Computed values

According to HSE06, PbVO3 [P4mm] has a MFP below which phonons contribute 50% of κ_lat at 300 K (HSE06, BTE) of 84.0 nm, a four-phonon scattering rate normalized to the total rate for heat-carrying phonons at 300 K (BTE at the HSE06 level) of 9.8 % and a fraction of bulk lattice thermal conductivity retained at a grain size of 50 nm at 300 K (HSE06) of 44.6 %.